crystal, space group, system, theory, remark, computed band gap [eV], measured
ScAlN₂, I4₁/amd, -, LDA, -, 0.82, -
spinel Dy₂CdS₄, -, -, HSE06, 4f levels left out, 1.94, "band gap 2.5 eV (spinel, another study gives 1.20 eV)"
AlB2-type TaB₂, -, pressurized to 3 GPa, PBE, -, 0.00, "TaB2 (P6/mmm) at ambient pressure: band gap 0 eV (metallic, no gap)"
antifluorite Rb₂Se, Fm3̄m, pressurized to 0.5 GPa, HSE06, -, 2.83, -
luzonite Ga₃AlAs₄, P4̄3m, -, HSE06@PBE, -, 1.56, "Ga0.75Al0.25As (alloy, F-43m): band gap 1.81 eV (film, 300 K, direct, reflectivity)"
Ca₅Pd₉Tl₂B₂, P6̄m2, -, r2SCAN, -, 0.00, -
Pd₃S₄Br₂, C2/m, -, HSE06, -, 1.31, -
GaP, -, "biaxial ε_∥ = -0.8%, (001) plane", HSE06@PBE, -, 2.17, "unstrained GaP (zinc blende, F-43m): band gap 2.26 eV (indirect)"